DFT results

Q: What does DFT (PBEsol) give for Pt3Ir2Al [Cmmm]?
A: The crystal density is 19.09 g/cm3, the average distance from each atom to its closest neighbor is 2.669 angstrom, the lattice parameter a is 3.849 angstrom, the b-axis length is 11.59 angstrom, the unit-cell parameter c is 7.779 angstrom and the mean distance d$_{avg}$ of the 12 nearest atoms from the Ir site is 2.740 angstrom.

Task: estimate the r²SCAN+rVV10 result for C$_{11}$H$_{9}$F$_{3}$RuS [P$\bar{1}$, No. 2].
Answer: magnitude of e²qQ/h at the S site 48.4 MHz and highest nuclear quadrupole resonance frequency of sulfur 25.8 MHz

Q: What does r2SCAN meta-GGA give for Cu$_{6}$Au$_{8}$Ga intermetallic [R$\bar{3}$, No. 148]?
A: The gallium 4p occupation number per atom is 2.5 and the occupied Ga 4p band center relative to the Fermi level is -4.12 eV.

Q: What does HSE06 hybrid DFT give for F on O's site next to Y on Zr's site in ZrSiO4 [I41/amd] (remark: the host may rearrange around F_O–Y_Zr(-2))?
A: The (0/2−) level relative to the valence band maximum is 5.76 eV and the (0/2−) level's depth below the conduction band minimum is 0.70 eV.

Task: estimate the r2SCAN meta-GGA result for LaMg$_{2}$Ga$_{2}$ intermetallic [P4/mmm, No. 123].
Answer: Fermi-level DOS projected onto La 5d orbitals (per eV per La atom) 1.01, Fermi-level DOS projected onto La 4f orbitals (per eV per La atom) 0.099, Fermi-level DOS projected onto Ga 4s orbitals (per eV per Ga atom) 0.052 and Fermi-level DOS projected onto Ga 4p orbitals (per eV per Ga atom) 0.44

Task: estimate the r2SCAN meta-GGA result for a-Si$_{0.37}$S$_{0.63}$ (remark: a learned potential made the glass).
Answer: ε(0) 4.895

Q: What does r²SCAN+U+rVV10 give for Fe(NH3)3F3 [P21/c]?
A: The convex hull distance ΔE$_{hull}$ is 0.0 meV atom⁻¹ and the crystal density is 2.05 g/cm3.

Task: estimate the r2SCAN meta-GGA result for strontium copper silicide (Sr$_{2}$Cu$_{3}$Si$_{2}$) [C2/m, No. 12].
Answer: maximum ρλ over the transport axes 28.4 ×10⁻¹⁶ Ω m²

Q: What does r2SCAN meta-GGA give for the (001) surface of LaNiGe2 [Cmcm] (6.3 Å film)?
A: The average distance from each atom to its closest neighbor is 2.573 angstrom, the film thickness t from the outermost nuclear positions is 4.372 angstrom and the shortest nearest-neighbor distance is 2.333 angstrom.

Task: estimate the r²SCAN+rVV10 with HSE06 band edges result for the point defect Vac$_\text{In}$ in CdInPS [R3m, No. 160] (in the growth that favours it most) (remark: further charges may be stable).
Answer: defect formation energy ΔH$_{D}$,q (q = -3, E$_{F}$ = E$_{V}$) 7.01 eV

Q: What does r²SCAN+U+rVV10 give for cesium nickel iridium bromide (CsNiIrBr$_{6}$) [P312, No. 149]?
A: The effective density of states at the valence band edge at 300 K is 7.3e+20 cm^-3, the energy separation to the next valence band of the same spin is 0.01 eV and the magnitude of the VBM offset between spin channels is 0.01 eV.

Task: estimate the r2SCAN meta-GGA result for a (010) slab of yttrium germanide (Y$_{3}$Ge$_{4}$) [Cmcm, No. 63] (outermost layer 2 Ge, subsurface Y and, on the other side, outermost layer Y, subsurface 2 Ge).
Answer: average surface energy 1.00 J/m2 and isotropic part of the mean tensile surface stress 1.0 N/m

Task: estimate the BEEF-vdW result for the (11-20) surface of Ca2NH [R-3m] (7.1 Å film).
Answer: conduction band minimum below the vacuum level 2.16 eV

Task: estimate the r²SCAN+rVV10 result for a neutral At vacancy (next to 1 Mg and 2 Sn) in a sheet of MgSnAt4 (36-atom cell).
Answer: net spin magnetic moment per cell 1 Bohr magnetons and largest on-site spin moment 0.234 Bohr magnetons

Task: estimate the r2SCAN meta-GGA result for TiTa3Mo4 [P4/mmm].
Answer: spectral reflectance R(λ) at 450 nm 50 %, spectral reflectance R(λ) at 550 nm 50 %, spectral reflectance R(λ) at 633 nm 53 % and spectral reflectance R(λ) at 650 nm 54 %

Q: What does r²SCAN with HSE06 band edges give for Si on Al's site in CuAlSeS [I212121] (remark: further charges may be stable)?
A: The (+/−) level relative to the valence band maximum is 2.06 eV and the (+/−) level's depth below the conduction band minimum is 0.57 eV.